Calculated properties

According to r²SCAN+rVV10, BaIn3Bi2 (C2/m) has a unit cell volume of 774.7 Å³, a number of atoms in the cell of 24 and a volume per atom of 32.28 Å³.
According to r²SCAN+rVV10, ZnErCsSe<sub>3</sub> (No. 63) has a unit cell volume (Z = 4) of 698.2 Å³.
At the DFT-r2SCAN level, ZrW<sub>2</sub>HfSi<sub>4</sub> (No. 6) shows a unit cell volume of 125.4 Å³ and a number of atoms in the cell of 8.
According to SevenNet-0 (machine-learned potential), Fe<sub>6</sub>CN<sub>2</sub> (No. 162) has a unit cell volume (Z = 1) of 84.33 Å³.
At the r²SCAN+SOC level, SrCaAuCu (Amm2) shows a unit cell volume (8 atoms) of 212.2 Å³.
According to EAM (force field), Cu<sub>2</sub>AgPt (No. 3) has a unit cell volume of 109.2 Å³, a number of formula units Z of 2 and a volume per atom of 13.64 Å³.
According to DFT-PBE, InScSi<sub>2</sub>O<sub>7</sub> (No. 5) has a unit cell volume of 266.4 Å³ and a number of atoms in the cell of 22.
At the DFT (LDA) level, C15 Cr<sub>2</sub>Nb (No. 227) shows a unit cell volume (24 atoms) of 316.6 Å³ and a volume per atom of 13.19 Å³.